Calculated properties

orthorhombic CsHg2InSe4 in No. 23 by PET-MAD-S 1.6+D3(BJ) (machine-learned potential) => volume of the conventional unit cell 535.5 Å³, number of atoms in the cell 16
tetragonal GaAl2BN4 in No. 82 by PET-MAD-S 1.6 (machine-learned potential) => unit cell volume 149.4 Å³, number of atoms in the cell 16, volume per atom 9.339 Å³
trigonal Hg2Cd4Se3Te3 in No. 156 by DFT (PBE) => cell volume V 404.3 Å³, number of atoms in the cell 12
rock-salt NaCl by r2SCAN-L => unit cell volume 172.8 Å³, number of formula units Z 4, volume per atom 21.60 Å³
CuAlP2S6 in P21/c by r2SCAN meta-GGA => cell volume 830.4 Å³, number of formula units Z 4, volume per atom 20.76 Å³
tetragonal CsCaCo4As4 in No. 123 by r2SCAN meta-GGA => conventional cell volume 195.1 Å³, number of atoms in the cell 10
trigonal MoAs2Te2 in No. 156 by r2SCAN+D4 => unit cell volume (Z = 1) 130.3 Å³
Hg2BeTe3 in Cc by r2SCAN+rVV10 => volume of the unit cell (24 atoms) 716.6 Å³
tetragonal NbRh in No. 123 by DFT-LDA => unit cell volume (2 atoms) 30.11 Å³
rhombohedral NbS2 in No. 166 by HSE06+D3(BJ) => unit cell volume (hexagonal axes) 164.9 Å³, number of atoms in the cell 9, volume per atom 18.33 Å³
orthorhombic PbCd4Se5 in No. 44 by MACE-MPA-0 (machine-learned potential) => cell volume (Z = 2) 644.2 Å³
tetragonal BaPbZr2O6 in No. 123 by DFT (PBE) => volume of the unit cell (Z = 1) 149.2 Å³
orthorhombic BiMgO(BO3) in No. 62 by r2SCAN+rVV10 => cell volume V (Z = 4) 315.0 Å³, volume per atom 11.25 Å³
body-centered cubic Rb by r2SCAN+D3(BJ) => cell volume V (2 atoms) 184.3 Å³
BaPtSi in P213 by r2SCAN+rVV10 => volume of the conventional unit cell 294.1 Å³, number of atoms in the cell 12
orthorhombic ZrHf3C4 in No. 47 by HSE06 hybrid DFT => cell volume 100.8 Å³, number of formula units Z 1